rhombohedral Fe<sub>2</sub>O<sub>3</sub>(0001) on an orthorhombic AlTaO<sub>4</sub>(010) substrate
functional: r²SCAN+rVV10
ideal work of separation: 1.75 J/m2
shortest nearest-neighbour distance across the interface: 1.87 angstrom
potential step due to the interface dipole: -1.07 eV

monoclinic Ca<sub>2</sub>Pd<sub>2</sub>Sb(101) surface (space group C2/c, monoclinic), Pd termination above Ca
functional: DFT (r2SCAN)
γ<sub>surf</sub>: 0.80 J/m2

Sr2MnPt3Si4 (space group C222), Cu substituting for Pt (4-fold site), 1 in 9
functional: vdW-DF2
remark: doubtful: it includes the strain energy of another functional's geometry
substitutional energy: 1.40 eV

orthorhombic LaCuHf<sub>2</sub>N<sub>4</sub> (space group Cmcm, orthorhombic), substitutional Mg impurity at the La site, chemical potentials set by the host's decomposition products
functional: r²SCAN with HSE06 band edges
remark: further charges may be stable
defect formation enthalpy with the Fermi energy at midgap: 2.22 eV

cubic Sr<sub>2</sub>RuAlO<sub>6</sub> (space group Fm-3m, cubic)
functional: DFT (LDA)
remark: not the ground state; doubtful: it includes the strain energy of another functional's geometry
E<sub>form</sub>: -2.76 eV atom⁻¹

rutile TiO2 (space group P42/mnm), Mg on Ti's site next to interstitial H
functional: hybrid DFT (HSE06)
remark: sensitive to the host's soft mode; the host may rearrange around Mg_Ti–H_i(+1)
total magnetic moment in charge state +1: 0 Bohr magnetons

P42/mnm IrO2(110) on R-3m Bi2Te2Se(0001)
functional: r²SCAN+rVV10
shortest nearest-neighbour distance across the interface: 2.19 angstrom

trigonal Ti<sub>10</sub>Sn<sub>7</sub> (space group P-31m, trigonal)
functional: DFT (r2SCAN)
modulus of elasticity in shear: 59.0 GPa
Young's modulus: 150 GPa
Poisson coefficient: 0.27
ρ: 6.68 g/cm³
bulk modulus: 108 GPa
universal anisotropic index: 0.67

hexagonal LaNi<sub>4</sub>Cu (space group P-6m2, hexagonal)
functional: DFT (r2SCAN)
ρλ along the worst axis: 17.5 ×10⁻¹⁶ Ω m²
spin polarisation of the current: 27 %

triclinic PaBr<sub>3</sub> (space group P-1, triclinic)
functional: r²SCAN+rVV10
Pa-site μ<sub>spin</sub> magnitude (incl. SOC): 1.35 Bohr magnetons
total m<sub>s</sub> (with SOC): 1.94 μB per formula unit

V4RhPt (space group F-43m), +3.6% biaxial strain in the (001) plane, other dimensions held
functional: MS-B86bl
density of states within about 0.2 eV of the Fermi energy: 0.871 states/eV per atom

cubic Li<sub>3</sub>TlTiS<sub>4</sub> (space group P-43m, cubic), substitutional Al impurity at the Ti site
functional: r²SCAN+rVV10 with HSE06 band edges
remark: further charges may be stable
PL FWHM (300 K, electron capture, initial charge 0): 0.51 eV